First-principles data

Formula; Symmetry; System; Method; Remark; Result; experiment
PdRuGe; P63/mmc; -; PET-OMat-S (machine-learned potential); -; average volume per atom 14.7 Å^3/atom; -
Sc3RuPt2Ga3; P-62m; -; r²SCAN; -; N(E_F) including spin-orbit coupling 0.50 per eV per atom; -
V4WRh5; Pmmm; -; r²SCAN; -; "C11 476 GPa; C12 184 GPa; C13 90.5 GPa; C22 413 GPa; C23 178 GPa; C33 406 GPa"; -
MgPt3; Cmmm; neutral Mg-on-Pt antisite (next to 4 Mg and 8 Pt), 32-atom cell, Pt-rich; TM; doubtful: it includes the strain energy of another functional's geometry; E_form 1.57 eV; -
K2Cd(SeO3)2; R-3m; N_O; HSE; -; "(0/+1) level relative to the valence band maximum 0.95 eV; (0/+1) level's depth below the conduction band minimum 4.52 eV; (-1/0) level relative to the valence band maximum 2.27 eV; (-1/0) level's depth below the conduction band minimum 3.20 eV"; -
holmium manganite; P63cm; -; AM05; -; "cell parameter a 6.042 Å; unit cell dimension c 11.378 Å"; a = 6.141, c = 11.412 Å (hexagonal)
SrBe3O4; P-62c; Be_i; HSE; -; "(+1/+2) level relative to the valence band maximum 3.47 eV; (+1/+2) level's depth below the conduction band minimum 2.26 eV; (0/+1) level relative to the valence band maximum 3.90 eV; (0/+1) level's depth below the conduction band minimum 1.82 eV; (-1/0) level relative to the valence band maximum 5.36 eV; (-1/0) level's depth below the conduction band minimum 0.37 eV"; -
Na2AcBiSe4; P2/m; -; GGA-PBEsol; -; static dielectric constant κ 32.2; -